{"formula": "Al3Ru4Nb", "sg": "No. 123", "xc": "GGA-PBEsol", "lowest zone-centre optic mode frequency (negative when imaginary) [1/cm]": 147.3}
{"formula": "CdZnSr2O2S2", "sg": "No. 8", "xc": "GGA-PBEsol", "static relative permittivity": 10.5}
{"formula": "ZrScTe3", "sg": "No. 12", "xc": "r2SCAN+rVV10", "ε″ (interband, 3 eV)": 8.9, "ε″ (interband, 5 eV)": 7.5}
{"formula": "In2CuLa2", "sg": "No. 12", "xc": "r²SCAN", "partial DOS of La 5d states at E_F per eV and La atom": 1.01, "partial DOS of La 4f states at E_F per eV and La atom": 0.11, "partial DOS of Cu 3d states at E_F per eV and Cu atom": 0.13, "partial DOS of In 5s states at E_F per eV and In atom": 0.023, "partial DOS of In 5p states at E_F per eV and In atom": 0.81}
{"formula": "Mg2Sr Laves phase(0001) slab", "case": "outermost layer Sr, subsurface Mg and, on the other side, outermost layer 3 Mg, subsurface Sr", "xc": "r²SCAN", "average surface energy [J/m2]": 0.67, "average of the principal surface stresses (mean of both faces, tension positive) [N/m]": 0.2}
{"formula": "Sn2Mg2As3P(100) slab", "sg": "No. 5", "xc": "r2SCAN+rVV10", "surface energy per unit area [J/m2]": 0.87}
{"formula": "Zn3BeSe2Te2", "sg": "No. 25", "case": "at 4.5 gigapascals", "xc": "SCAN", "calculated direct gap E_g,dir [eV]": 1.956}
{"formula": "Bi2FeHf3Sc3", "sg": "No. 189", "xc": "r2SCAN + spin-orbit coupling", "magnetocrystalline anisotropy constant [MJ/m³]": -0.55, "E_MCA [meV per magnetic atom]": -0.70, "spin magnetization [T]": 0.18}